DFT results

At the rVV10 level, orthoferrite SmFeO3 [Pnma] shows a conventional cell volume (20 atoms) of 240.2 Å³.